First-principles data

compound & symmetry & system & theory & remark & mean electron mass [electron masses] \\
\hline
strontium metatantalate (SrTa₂O₆) & P3̄1m & -1.2% biaxial strain in the (10-10) plane & DFT-PBEsol & doubtful & 1.37 \\